{"compound": "Rb₂PtF₆ (rubidium hexafluoroplatinate(IV))", "space_group": "P3̄m1, trigonal", "method": "GGA-PBE", "cell volume V [Å³]": 160.3, "number of atoms in the cell": 9}